[r2SCAN+D3(BJ)-ATM] TiK2Cl2I4 (space group #12): conventional cell volume = 621.7 Å³, number of formula units Z = 2
[BEEF-vdW] TiScP2 (space group #166): conventional cell volume (hexagonal axes) = 203.3 Å³, number of formula units Z = 3, volume per atom = 16.94 Å³
[PBE] ZrNiLi2O4 (space group #123): conventional cell volume = 76.08 Å³, number of atoms in the cell = 8, volume per atom = 9.510 Å³
[r2SCAN+rVV10] RbKCuVTe4 (space group P2/c): conventional cell volume = 537.8 Å³, number of atoms in the cell = 16, volume per atom = 33.61 Å³